Calculated properties

When BaY4Si5O17 (P21/m) is calculated with DFT-r2SCAN, the barium electric field gradient (Vzz) is 9.37 ×10²¹ V/m², the Ba quadrupolar asymmetry parameter ηQ is 0.37, the magnitude of the Ba quadrupole coupling constant is 53.5 MHz and the highest NQR transition frequency for Ba is 27.4 MHz.

We ran DFT-r2SCAN on Ca₂Ir₃PdGe₄ (P4̄m2) and found that its calcium electric field gradient (Vzz) is 1.39 ×10²¹ V/m², its Ca quadrupolar asymmetry parameter ηQ is 0.31, its magnitude of the Ca quadrupole coupling constant is 1.37 MHz, its highest NQR transition frequency for Ca is 0.290 MHz, its palladium electric field gradient (Vzz) is 6.17 ×10²¹ V/m² and its Pd quadrupolar asymmetry parameter ηQ is 0.00.

We ran r2SCAN+rVV10 on C₁₆H₁₂Mn₃N₂O₁₆ (P1̄) and found that its nitrogen electric field gradient (Vzz) is -7.66 ×10²¹ V/m², its N quadrupolar asymmetry parameter ηQ is 0.23, its magnitude of the N quadrupole coupling constant is 3.79 MHz and its highest NQR transition frequency for N is 3.05 MHz.

When Sr3AuSn3Bi2 (P-62m) is calculated with r2SCAN+rVV10, the strontium electric field gradient (Vzz) is 0.80 ×10²¹ V/m², the Sr quadrupolar asymmetry parameter ηQ is 0.40, the magnitude of the Sr quadrupole coupling constant is 5.87 MHz, the highest NQR transition frequency for Sr is 0.966 MHz, the tin electric field gradient (Vzz) is 10.4 ×10²¹ V/m² and the Sn quadrupolar asymmetry parameter ηQ is 0.58.

We ran r2SCAN+rVV10 on Fr2RbSbBr6 (Fm-3m) and found that its francium electric field gradient (Vzz) is 0.00 ×10²¹ V/m², its rubidium electric field gradient (Vzz) is 0.00 ×10²¹ V/m², its antimony electric field gradient (Vzz) is 0.00 ×10²¹ V/m², its bromine electric field gradient (Vzz) is 20.6 ×10²¹ V/m², its Br quadrupolar asymmetry parameter ηQ is 0.00 and its magnitude of the Br quadrupole coupling constant is 154 MHz.

We ran DFT-r2SCAN on Y₂Rh₂Al₃ (C2/m) and found that its yttrium electric field gradient (Vzz) is -8.90 ×10²¹ V/m², its Y quadrupolar asymmetry parameter ηQ is 0.29, its rhodium electric field gradient (Vzz) is 8.01 ×10²¹ V/m² and its Rh quadrupolar asymmetry parameter ηQ is 0.67.

When SrRhPtGe₂ (P4/nmm) is calculated with DFT-r2SCAN, the strontium electric field gradient (Vzz) is 1.17 ×10²¹ V/m², the Sr quadrupolar asymmetry parameter ηQ is 0.00, the magnitude of the Sr quadrupole coupling constant is 8.63 MHz, the highest NQR transition frequency for Sr is 1.44 MHz and the Rh quadrupolar asymmetry parameter ηQ is 0.00.

We ran r2SCAN+rVV10 on C₁₈H₁₄FNO₄ (P2₁) and found that its nitrogen electric field gradient (Vzz) is -7.21 ×10²¹ V/m², its N quadrupolar asymmetry parameter ηQ is 0.11, its magnitude of the N quadrupole coupling constant is 3.57 MHz, its highest NQR transition frequency for N is 2.77 MHz, its fluorine electric field gradient (Vzz) is 27.3 ×10²¹ V/m² and its F quadrupolar asymmetry parameter ηQ is 0.17.

When CuMoF₆ (P1̄) is calculated with r2SCAN+U, the copper electric field gradient (Vzz) is -20.4 ×10²¹ V/m², the Cu quadrupolar asymmetry parameter ηQ is 0.92, the magnitude of the Cu quadrupole coupling constant is 109 MHz, the highest NQR transition frequency for Cu is 61.4 MHz, the molybdenum electric field gradient (Vzz) is -10.8 ×10²¹ V/m² and the Mo quadrupolar asymmetry parameter ηQ is 0.78.

We ran DFT-r2SCAN on Ga₂GeS (I4̄2d) and found that its gallium electric field gradient (Vzz) is -14.3 ×10²¹ V/m², its Ga quadrupolar asymmetry parameter ηQ is 0.41, its magnitude of the Ga quadrupole coupling constant is 59.3 MHz, its highest NQR transition frequency for Ga is 30.5 MHz, its germanium electric field gradient (Vzz) is -0.55 ×10²¹ V/m² and its Ge quadrupolar asymmetry parameter ηQ is 0.00.

When Sr₃Au₆Sn₂Si (P3̄m1) is calculated with DFT-r2SCAN, the tin electric field gradient (Vzz) is -12.4 ×10²¹ V/m², the Sn quadrupolar asymmetry parameter ηQ is 0.00, the silicon electric field gradient (Vzz) is 1.47 ×10²¹ V/m² and the Si quadrupolar asymmetry parameter ηQ is 0.00.

We ran DFT-r2SCAN on YScNi₂Zn (Imm2) and found that its yttrium electric field gradient (Vzz) is 4.09 ×10²¹ V/m², its Y quadrupolar asymmetry parameter ηQ is 0.14, its scandium electric field gradient (Vzz) is -1.59 ×10²¹ V/m², its Sc quadrupolar asymmetry parameter ηQ is 0.85, its magnitude of the Sc quadrupole coupling constant is 8.43 MHz and its highest NQR transition frequency for Sc is 1.67 MHz.